DFT results

| crystal | symmetry | expt. | functional | result |
|---|---|---|---|---|
| Sr₃Rh₂Ga | Pnma | - | DFT-r2SCAN | E_above_hull 63 meV per atom; atomization energy per atom 3.58 eV per atom; DOS(EF) 0.54 per eV per atom; band-structure Sommerfeld coefficient γ_band 7.68 mJ/(mol K²); crystallographic density Dx 5.38 g/cm³ |
| La₂Ag₂In₃ | C2/m | - | DFT-r2SCAN | E_above_hull 75 meV per atom; atomization energy per atom 3.44 eV per atom; DOS(EF) 0.61 per eV per atom; band-structure Sommerfeld coefficient γ_band 10.15 mJ/(mol K²); crystallographic density Dx 7.73 g/cm³ |
| Ca₂Au₈Sn | C2/m | - | DFT-r2SCAN | E_above_hull 45 meV per atom; atomization energy per atom 3.61 eV per atom; DOS(EF) 0.32 per eV per atom; band-structure Sommerfeld coefficient γ_band 8.1 mJ/(mol K²); crystallographic density Dx 13.05 g/cm³; heat of formation with spin-orbit effects included -0.446 eV per atom |
| CoNi₂ | C2/m | - | DFT-r2SCAN | E_above_hull 24 meV per atom; atomization energy per atom 4.67 eV per atom; DOS(EF) 0.97 per eV per atom; band-structure Sommerfeld coefficient γ_band 6.84 mJ/(mol K²); crystallographic density Dx 9.24 g/cm³ |
| ScCo₂Al | P4/mmm | - | DFT-r2SCAN | E_above_hull 56 meV per atom; atomization energy per atom 4.63 eV per atom; DOS(EF) 0.43 per eV per atom; band-structure Sommerfeld coefficient γ_band 4.04 mJ/(mol K²); crystallographic density Dx 5.93 g/cm³ |
| La6NiRu2Cl3 | C2/m | - | r2SCAN+rVV10 | E_above_hull 0.0 meV per atom; atomization energy per atom 5.16 eV per atom; DOS(EF) 0.36 per eV per atom; band-structure Sommerfeld coefficient γ_band 10.1 mJ/(mol K²); crystallographic density Dx 6.12 g/cm³ |
| Zr6CoBi2 | P-62m | - | DFT-r2SCAN | E_above_hull 0.0 meV per atom; atomization energy per atom 5.22 eV per atom; DOS(EF) 0.66 per eV per atom; band-structure Sommerfeld coefficient γ_band 13.86 mJ/(mol K²); crystallographic density Dx 8.57 g/cm³; heat of formation with spin-orbit effects included -0.375 eV per atom |
| BaSr₃Pt | Cmc2₁ | - | r2SCAN+rVV10 | E_above_hull 3 meV per atom; atomization energy per atom 3.27 eV per atom; DOS(EF) 0.63 per eV per atom; band-structure Sommerfeld coefficient γ_band 7.45 mJ/(mol K²); crystallographic density Dx 4.23 g/cm³; heat of formation with spin-orbit effects included -0.407 eV per atom |
| PdV₃S₆ | P1̄ | - | DFT-r2SCAN | E_above_hull 67 meV per atom; atomization energy per atom 4.55 eV per atom; DOS(EF) 0.34 per eV per atom; band-structure Sommerfeld coefficient γ_band 7.9 mJ/(mol K²); crystallographic density Dx 4.33 g/cm³ |
| La₅Si₂B₈ | P4/mbm | - | DFT-r2SCAN | E_above_hull 54 meV per atom; atomization energy per atom 5.83 eV per atom; DOS(EF) 0.36 per eV per atom; band-structure Sommerfeld coefficient γ_band 12.6 mJ/(mol K²); crystallographic density Dx 5.55 g/cm³ |
| CoRh₂Ir | I4/mmm | - | DFT-r2SCAN | E_above_hull 41 meV per atom; atomization energy per atom 5.67 eV per atom; DOS(EF) 0.89 per eV per atom; band-structure Sommerfeld coefficient γ_band 8.36 mJ/(mol K²); crystallographic density Dx 14.3 g/cm³; heat of formation with spin-orbit effects included 0.009 eV per atom |
| LaRhZn | Pnma | - | DFT-r2SCAN | E_above_hull 0.0 meV per atom; atomization energy per atom 4.32 eV per atom; DOS(EF) 0.52 per eV per atom; band-structure Sommerfeld coefficient γ_band 3.69 mJ/(mol K²); crystallographic density Dx 8.25 g/cm³ |
| Ta2CrFe3 | R-3m | - | DFT-r2SCAN | E_above_hull 38 meV per atom; atomization energy per atom 5.60 eV per atom; DOS(EF) 0.74 per eV per atom; band-structure Sommerfeld coefficient γ_band 10.50 mJ/(mol K²); crystallographic density Dx 12.02 g/cm³; heat of formation with spin-orbit effects included -0.040 eV per atom |
| Sc₄CS₃ | I4/mmm | - | DFT-r2SCAN | E_above_hull 75 meV per atom; atomization energy per atom 5.87 eV per atom; DOS(EF) 0.36 per eV per atom; band-structure Sommerfeld coefficient γ_band 6.80 mJ/(mol K²); crystallographic density Dx 3.60 g/cm³ |
| Fe₂VAl | P4/mmm | - | DFT-r2SCAN | E_above_hull 64 meV per atom; atomization energy per atom 4.60 eV per atom; DOS(EF) 0.28 per eV per atom; band-structure Sommerfeld coefficient γ_band 2.60 mJ/(mol K²); crystallographic density Dx 6.90 g/cm³ |
| Ca3YTi4O12 | Pm | - | DFT-r2SCAN | E_above_hull 0.0 meV per atom; atomization energy per atom 6.65 eV per atom; DOS(EF) 0.20 per eV per atom; band-structure Sommerfeld coefficient γ_band 9.6 mJ/(mol K²); crystallographic density Dx 4.39 g/cm³ |
| Y₂Ag₃SnSe₆ | C2/m | - | DFT-r2SCAN | E_above_hull 47 meV per atom; atomization energy per atom 3.96 eV per atom; DOS(EF) 0.19 per eV per atom; band-structure Sommerfeld coefficient γ_band 5.4 mJ/(mol K²); crystallographic density Dx 6.33 g/cm³; heat of formation with spin-orbit effects included -1.018 eV per atom |
| PtAgAu₄ | Cmc2₁ | - | DFT-r2SCAN | E_above_hull 25 meV per atom; atomization energy per atom 3.72 eV per atom; DOS(EF) 0.33 per eV per atom; band-structure Sommerfeld coefficient γ_band 4.74 mJ/(mol K²); crystallographic density Dx 17.69 g/cm³; heat of formation with spin-orbit effects included -0.012 eV per atom |
| Ti₃Rh₂Zn₃ | P6̄2m | - | DFT-r2SCAN | E_above_hull 80 meV per atom; atomization energy per atom 4.16 eV per atom; DOS(EF) 0.59 per eV per atom; band-structure Sommerfeld coefficient γ_band 11.04 mJ/(mol K²); crystallographic density Dx 7.35 g/cm³ |
| cobalt diarsenide (CoAs2) | Pnnm | density = 7.2 g/cm³ (safflorite, orthorhombic, mineral, specific gravity) | DFT-r2SCAN | E_above_hull 20 meV per atom; atomization energy per atom 3.75 eV per atom; DOS(EF) 0.28 per eV per atom; band-structure Sommerfeld coefficient γ_band 1.98 mJ/(mol K²); crystallographic density Dx 7.53 g/cm³ |
| Ti₄SnTe₈ | R3̄m | - | r2SCAN+rVV10 | E_above_hull 64 meV per atom; atomization energy per atom 4.02 eV per atom; DOS(EF) 0.56 per eV per atom; band-structure Sommerfeld coefficient γ_band 17.2 mJ/(mol K²); crystallographic density Dx 5.78 g/cm³; heat of formation with spin-orbit effects included -0.695 eV per atom |
| Y₄Ir₁₃Si₉ | Pmmn | - | DFT-r2SCAN | E_above_hull 0.0 meV per atom; atomization energy per atom 6.88 eV per atom; DOS(EF) 0.35 per eV per atom; band-structure Sommerfeld coefficient γ_band 21.6 mJ/(mol K²); crystallographic density Dx 12.65 g/cm³; heat of formation with spin-orbit effects included -1.047 eV per atom |
| MoCr₂Ni₉ | P4/mmm | - | DFT-r2SCAN | E_above_hull 41 meV per atom; atomization energy per atom 4.52 eV per atom; DOS(EF) 0.86 per eV per atom; band-structure Sommerfeld coefficient γ_band 24.2 mJ/(mol K²); crystallographic density Dx 8.94 g/cm³ |
| YCo2SiC | Cmcm | - | DFT-r2SCAN | E_above_hull 0.0 meV per atom; atomization energy per atom 5.73 eV per atom; DOS(EF) 0.33 per eV per atom; band-structure Sommerfeld coefficient γ_band 3.95 mJ/(mol K²); crystallographic density Dx 6.38 g/cm³ |